First-principles data

Task: estimate the DFT (r2SCAN) result for FeB2 (Pmmn).
Answer: magnetic moment 0.0 μB/atom